{"formula": "zinc-blende cadmium(II) selenide", "case": "uniaxially strained by +1.5% along [110]", "xc": "optB86b-vdW", "lowest Γ-point phonon frequency excluding acoustic modes (imaginary reported as negative) [cm⁻¹]": 160.6}
{"formula": "Co3PtNi3", "sg": "P63/m", "xc": "EAM (force field)", "lowest Γ-point phonon frequency excluding acoustic modes (imaginary reported as negative) [cm⁻¹]": 90.57}
{"formula": "Ti5Ta", "sg": "P-62m", "xc": "DFT (PBEsol)", "lowest Γ-point phonon frequency excluding acoustic modes (imaginary reported as negative) [cm⁻¹]": 59.48}
{"formula": "KCdP", "sg": "P63/mmc", "xc": "PET-OMat-S (machine-learned potential)", "lowest Γ-point phonon frequency excluding acoustic modes (imaginary reported as negative) [cm⁻¹]": 42.99}
{"formula": "ordered In0.75Al0.25P0.75Sb0.25", "sg": "Cm", "xc": "DFT (PBEsol)", "lowest Γ-point phonon frequency excluding acoustic modes (imaginary reported as negative) [cm⁻¹]": 34.53}
{"formula": "SrAg2GaGe", "sg": "Imm2", "xc": "hybrid DFT (HSE06)", "lowest Γ-point phonon frequency excluding acoustic modes (imaginary reported as negative) [cm⁻¹]": 51.27}
{"formula": "PdMn3B2", "sg": "Fmm2", "xc": "DFT (PBEsol)", "lowest Γ-point phonon frequency excluding acoustic modes (imaginary reported as negative) [cm⁻¹]": -69.80}
{"formula": "Nb5Mo3", "sg": "P4/mmm", "case": "external pressure of 4.5 GPa", "xc": "DFT (PBEsol)", "lowest Γ-point phonon frequency excluding acoustic modes (imaginary reported as negative) [cm⁻¹]": 60.75}